HSE06 gives trigonal ZnHg2Be3Te6 (P3m1, trigonal) a conventional cell volume of 330.6 Å³, a number of formula units Z of 1 and a volume per atom of 27.55 Å³.
r2SCAN+rVV10 gives trigonal Ba3PoSe2 (P-3m1, trigonal) a conventional cell volume of 234.1 Å³ and a number of formula units Z of 1.
r2SCAN predicts that tetragonal Al8Fe4U (I4/mmm, tetragonal) has a conventional cell volume of 382.5 Å³, a number of atoms in the cell of 26 and a volume per atom of 14.71 Å³.
r2SCAN predicts that TaMo2B4 (Immm) has a conventional cell volume (14 atoms) of 137.1 Å³ and a volume per atom of 9.790 Å³.
PBEsol gives antifluorite rubidium sulfide (Fm-3m, cubic) a conventional cell volume of 450.4 Å³ and a number of formula units Z of 4.
r2SCAN+U gives FeTaO4 (I41md) a conventional cell volume (Z = 4) of 267.4 Å³.
PBE+D3(BJ) predicts that hexagonal SiC (silicon carbide) (P63/mmc, hexagonal) has a conventional cell volume (4 atoms) of 32.99 Å³ and a volume per atom of 8.247 Å³.
EAM (force field) predicts that hexagonal PdCo3 (P-6m2, hexagonal) has a conventional cell volume (4 atoms) of 48.85 Å³ and a volume per atom of 12.21 Å³.
r2SCAN gives cubic RuCr6Si (Pm-3, cubic) a conventional cell volume (Z = 1) of 100.4 Å³.
r2SCAN gives rhombohedral BaPtB2O6 (R-3, rhombohedral) a conventional cell volume (hexagonal axes) of 375.6 Å³, a number of formula units Z of 3 and a volume per atom of 12.52 Å³.
SevenNet-0 (machine-learned potential) gives SnGe (F-43m) a conventional cell volume of 240.0 Å³ and a number of atoms in the cell of 8.
r2SCAN predicts that SrPbHfTiO6 (I-4) has a conventional cell volume (20 atoms) of 258.2 Å³ and a volume per atom of 12.91 Å³.
r2SCAN predicts that rhombohedral AlBe4Ni (R-3m, rhombohedral) has a conventional cell volume (hexagonal axes, Z = 6) of 326.5 Å³.
r2SCAN+rVV10 predicts that monoclinic C13H14N3O4P (C2, monoclinic) has a conventional cell volume of 1267 Å³ and a number of formula units Z of 4.
PBE gives monoclinic NbInLu4O10 (Cc, monoclinic) a conventional cell volume (Z = 4) of 1006 Å³.
r2SCAN gives Ba2SrB6S12 (R-3) a conventional cell volume (hexagonal axes, Z = 3) of 1487 Å³.
r2SCAN+U gives triclinic Fe8Ge3O16 (P1, triclinic) a conventional cell volume of 292.4 Å³, a number of atoms in the cell of 27 and a volume per atom of 10.83 Å³.
MACE-MPA-0 (machine-learned potential) predicts that orthorhombic AlIrO4 (Cmmm, orthorhombic) has a conventional cell volume of 121.9 Å³ and a number of atoms in the cell of 12.
LAK gives tetragonal Al2BiLaO6 (P4/mmm, tetragonal) a conventional cell volume of 109.6 Å³ and a number of atoms in the cell of 10.
r2SCAN+U gives orthorhombic TiFeBr2F5 (Cmmm, orthorhombic) a conventional cell volume (Z = 2) of 371.5 Å³ and a volume per atom of 20.64 Å³.
GFN1-xTB (tight binding) gives orthorhombic BP (boron phosphide) (Fmm2, orthorhombic) a conventional cell volume (8 atoms) of 128.4 Å³.
SevenNet-l3i5 (machine-learned potential) gives Cd5SSe3Te (R3m) a conventional cell volume (hexagonal axes) of 910.4 Å³, a number of formula units Z of 3 and a volume per atom of 30.35 Å³.
r2SCAN predicts that tetragonal Be3Tc (P4/mmm, tetragonal) has a conventional cell volume of 38.24 Å³, a number of formula units Z of 1 and a volume per atom of 9.560 Å³.
optPBE-vdW predicts that orthorhombic PbAg3Ba (Fmm2, orthorhombic) has a conventional cell volume of 561.6 Å³ and a number of formula units Z of 4.